Computed values

| Formula | Space group | Functional | DD-r2SCANH minimum direct gap minus fundamental gap [eV] |
|---|---|---|---|
| ytterbium(II) bromide | No. 62 | DD-r2SCANH with spin-orbit coupling | 0.00 |
| BeTiO3 | Amm2 | DD-r2SCANH | 0.00 |
| Rb$_3$AuC$_4$ | No. 139 | DD-r2SCANH with spin-orbit coupling | 0.19 |
| Ba$_3$SeF$_4$ | No. 166 | DD-r2SCANH with spin-orbit coupling | 0.03 |
| cubic perovskite rubidium magnesium fluoride | - | DD-r2SCANH with spin-orbit coupling | 0.04 |
| KCu$_3$Se$_2$ | No. 12 | DD-r2SCANH with spin-orbit coupling | 0.02 |
| CsPb$_2$Ta$_3$O$_{10}$ | No. 38 | DD-r2SCANH with spin-orbit coupling | 0.72 |
| AgC4N3 | R-3c | DD-r2SCANH with spin-orbit coupling | 0.00 |
| RaBiO2Br | Cmcm | DD-r2SCANH with spin-orbit coupling | 0.04 |
| Cs$_2$PtTe$_2$ | No. 71 | DD-r2SCANH with spin-orbit coupling | 0.56 |
| Pb2O(TeO3) | C2/m | DD-r2SCANH with spin-orbit coupling | 0.18 |
| Be3WN4 | Pmn21 | DD-r2SCANH with spin-orbit coupling | 0.31 |
| Ni$_2$Zr$_3$S$_6$ | No. 146 | DD-r2SCANH with spin-orbit coupling | 0.58 |
| beryllium metaphosphate | No. 180 | DD-r2SCANH | 0.03 |
| Zr$_2$N$_2$Se | No. 194 | DD-r2SCANH with spin-orbit coupling | 1.30 |
| CsGeICl$_2$ | No. 8 | DD-r2SCANH with spin-orbit coupling | 0.00 |